Calculated properties

RuLuS₂ (R-3m) / PBE / cell volume (hexagonal axes, Z = 3) 200.9 Å³ / volume per atom 16.75 Å³
NpK₂F₈ (I4/mmm) / r2SCAN / cell volume 425.3 Å³ / number of formula units Z 2
Sc3Ag2Zn3 (P-62m) / r2SCAN+SOC / cell volume (Z = 1) 151.5 Å³
Si₃Ge₃N₈ (Pm) / PET-OMat-S (machine-learned potential) / cell volume 162.7 Å³ / number of formula units Z 1
Au₂BaAs₂ (P2₁/m) / PBEsol / cell volume 224.1 Å³ / number of formula units Z 2
Ru2PtAl3 (P4/mmm) / r2SCAN / cell volume (6 atoms) 81.24 Å³
Ag₂Pd₂Hf (Cmmm) / PBEsol / cell volume (20 atoms) 325.0 Å³
Ag₂Gd (I4/mmm) / PBE / cell volume (6 atoms) 134.2 Å³
BaSr2Cu (P4mm) / PET-OMAD-S (machine-learned potential) / cell volume (4 atoms) 157.1 Å³
Cs2LiBiBr6 (Fm-3m) / r2SCAN / cell volume (Z = 4) 1400 Å³
PtSn₂Zr₂S₁₀ (P-3m1) / r2SCAN+D3(BJ) / cell volume 329.0 Å³ / number of formula units Z 1
TiWSe₃Te (P3m1) / r2SCAN+rVV10 / cell volume 269.8 Å³ / number of formula units Z 2